First-principles data

Calculations on the (101) surface of C28H28Br2Cd2N4O10 (space group P-1) (ending in half a plane of H over H, O, H, half a plane of H and 2 H) with r²SCAN+rVV10 yield a cleavage energy of 20.0 meV Å⁻² and a tensile surface stress τ averaged over in-plane directions of 0.2 N/m. Calculations on GeZr$_3$O$_8$ (space group I$\bar{4}$2m) with LDA (remark: doubtful: it includes the strain energy of another functional's geometry) yield an E$_{form}$ of -3.44 eV/atom. With r²SCAN, from the Fermi surface, we obtain for Sc$_4$BiS$_2$ (space group Cmcm) a direction-averaged plasma frequency of 2.10 eV. Calculations on neutral antisite Se on the Pb sublattice (site 2 of 5) in Mg$_3$Pb$_5$S$_7$Se (space group Cm) (48-atom cell, from the pure elements) with GGA-PBEsol yield a formation enthalpy of 2.06 eV. Calculations on Fe$_8$NiRh$_3$ (space group P4/mmm) with r²SCAN yield an E$_{form}$ of -0.13 eV/atom. Calculations on a-Sb$_6$Se$_{23.2}$Si$_{19}$Te$_{51.8}$ with a learned potential yield a density (d) of 4.536 g/cc, a number density of 28.148 atoms/nm³ and a mean coordination number ⟨r⟩ of 2.540. With r²SCAN, we obtain for Sr$_2$Pd$_5$Zn$_5$ (space group Pmmm) a CIE 1976 lightness of 82, an a* of 2, a b* value of 8 and a CIELAB chroma C* of 8. With GGA-PBEsol, we obtain for Ni$_2$AgSi(110) surface (space group P4/mmm) (7.7 Å film) a density of states N(E) averaged over approximately E$_F$ ± 0.2 eV of 0.498 states/eV per atom.